Calculated properties

DFT-r2SCAN gives orthorhombic calcium gallium arsenide Ca5Ga2As6 (space group Pbam) an energy of formation of -1.13 eV/atom.
DFT-r2SCAN predicts that orthorhombic Y2Zn3In intermetallic (space group Fmmm) has an interband ε2 (0.5 eV) of 59, an interband ε2 (0.75 eV) of 32, an interband ε2 (1 eV) of 16, an interband ε2 (1.25 eV) of 21, an interband ε2 (1.5 eV) of 21 and an interband ε2 (2 eV) of 10.
r2SCAN+rVV10 predicts that Ba2MgBi2 (space group Cmc21) has an energy of formation of -1.02 eV/atom.
r2SCAN+rVV10 with HSE06 band edges predicts that Mo on In's site in zinc-blende InAs (space group F-43m) (in the growth that favours it most) (remark: further charges may be stable) has a formation energy with Fermi level in mid gap of 1.85 eV.
r2SCAN+rVV10 with HSE06 band edges predicts that I4/mmm Pt2Si(101) on F-43m ZnS(110) (remark: this method failed a lab check: a barrier's change between two metals on one substrate) has an electron barrier of 1.80 eV and a hole barrier of 1.60 eV.
DFT-r2SCAN predicts that SrGaH5 (space group F-43m) (remark: without LO-TO splitting) has a top optical phonon of 1904 cm-1.
DFT-PBEsol predicts that orthorhombic tantalum niobium vanadium nitride Ta2NbVN4 (space group Pmm2) has a lowest optical phonon at the zone centre (negative if imaginary) of 188.4 cm⁻¹.
r2SCAN+rVV10 predicts that MgHgTe2 (space group Pmc21) has a density of 5.85 g/cm³, an energy above competing phases of 18 meV/atom and a cohesive energy of 2.47 eV/atom.
AMSET without the carriers' screening of phonons (r2SCAN's bands fitted to HSE06's, with spin-orbit coupling) predicts that trigonal lutetium copper zinc arsenide LuCuZnAs2 (space group P3m1) (temperature: 900, bands: hse06, carriers: electrons, doping: 19) has a rate at which polar phonons scatter electrons in the pure crystal at 900 K of 107.6 per ps and a Seebeck coefficient with 10¹⁹ electrons per cm³ at 900 K by AMSET of -253 μV/K.
MACE-MPA-0 (machine-learned potential) gives a neutral native tantalum interstitial in orthorhombic tantalum pentoxide (space group Cmmm) (Ta-rich environment, 28 atoms per supercell) a defect formation energy of 3.57 eV.
DFT-PBEsol gives cubic lithium vanadium osmium silicide LiVOsSi (space group F-43m) a lowest optical phonon at the zone centre (negative if imaginary) of 238.2 cm⁻¹.
r2SCAN with HSE06 band edges gives an oxygen-site vacancy in rhombohedral rubidium samarium oxide RbSmO2 (space group R-3m) (remark: further charges may be stable) a zero phonon line (hole capture at charge +1) of 2.68 eV, a relaxation energy (hole capture at charge +1) of 0.75 eV, a mean phonon energy (hole capture at charge +1) of 43 meV, a lower bound on the Huang Rhys factor (hole capture at charge +1) of 17.6, a classical barrier to nonradiative capture (hole capture at charge +1) of 1.23 eV and an emission peak if radiative (hole capture at charge +1) of 1.93 eV.